First-principles data

Fe₅CdO₈ (F4̄3m) by WC (remark: another spin order may be lower) → magnetic moment 14.00 μB/formula unit
NbB₂ (niobium diboride) (P6₃/mmc) by r²SCAN (remark: the magnetic order is undecided) → magnetic moment 0.71 μB/formula unit
CsHTe (Pnna) by HSE06 → magnetic moment 0.00 μB/formula unit
BaSeF₆ (R3̄m) by r²SCAN → magnetic moment 0.00 μB/formula unit
Rb2PdCr2Te4 (Pm) by r²SCAN+rVV10 (remark: the magnetic order is undecided) → magnetic moment 6.14 μB/formula unit
LaAuO₃ (C2/m) by r²SCAN → magnetic moment 0.00 μB/formula unit
Cs₂PbF₆ (Fm3̄m) by r²SCAN → magnetic moment 0.00 μB/formula unit
α-alumina (R3̄c) by PBE0 → magnetic moment 0.00 μB/formula unit
TlBeCl₄ (P3̄) by r²SCAN → magnetic moment 0.00 μB/formula unit
UNiGa (P6̄2m) by PBEsol (remark: other calculations of this phase find no net moment) → magnetic moment 1.75 μB/formula unit
MnFe₂Pd₃Ni₃ (R32) by PBEsol (remark: another spin order may be lower) → magnetic moment 12.17 μB/formula unit
2H-AuAlO₂ by r²SCAN+U+rVV10 → magnetic moment 0.00 μB/formula unit
ScMnGa₅ (P4/mmm) by r²SCAN → magnetic moment 0.00 μB/formula unit
TlPu₂F₇ (Cmmm) by r²SCAN → magnetic moment 0.00 μB/formula unit
InCoO₃ (Pm3̄m) by LDA (remark: another spin order may be lower) → magnetic moment 1.44 μB/formula unit
Mn2Pd5Si (Pbam) by r²SCAN (remark: not the ground state) → magnetic moment 9.73 μB/formula unit